Ru5PdAl6 (space group Immm) was studied in r2SCAN, where its ħω_max equals 45 meV.

Within r2SCAN+rVV10, the MgCd3Te4 (100) surface (space group Amm2) (Cd2Te2 termination above MgCdTe2 and, on the other side, MgCdTe2 termination above Cd2Te2) is found to have an average surface energy of the two slab faces of 0.40 J m-2 and a mean tensile surface stress averaged over in-plane directions of 0.2 N/m.

Within r2SCAN+D4, Mn5Si3O12 (space group Ia-3d) is found to have a total magnetic moment per atom of 1.1 μB per atom.

Within r2SCAN, MgPd6Ga (space group Cmmm) is found to have a small-sphere absorption in water over the 400–700 nm range of 19 μm²/μm³ and a small-sphere absorption in water over the 700–1350 nm range of 5.1 μm²/μm³.

Within an optimally tuned hybrid (PBE-based), K7AsS2 (space group Cmcm) is found to have a tuned short-range Fock exchange fraction α of 31.7 % and a mean-square spread of the Wannier orbital chosen for optimal tuning of 4.33 Å².

Ho5NiPb3 (space group P63/mcm) was studied in r2SCAN, where its atomic volume equals 26 Å³ per atom.

Within r2SCAN, Y replacing Bi in anti-ThCr2Si2-type La2BiO2 (1 out of 5) is found to have a density of states within about 0.4 eV of the Fermi energy of 0.195 states/eV per atom.

non-crystalline Ge–Sb–Te–Se (13 at.% Ge, 9 at.% Sb, 71 at.% Te and 7 at.% Se) was studied in r2SCAN+rVV10 (remark: a learned potential made the glass), where its isochoric specific heat capacity from harmonic phonons at 500 K equals 0.212 J/g·K and its isochoric specific heat capacity from harmonic phonons at 600 K equals 0.213 J/g·K.